Simulation summary

With Stillinger-Weber (force field), we obtain for trigonal HgZn3S3Se [P3m1] a cell volume V (8 atoms) of 175.1 Å³. With PBEsol+U, we obtain for rhombohedral EuIrCuZn [R3m] a cell volume V (hexagonal axes) of 241.0 Å³ and a number of formula units Z of 3.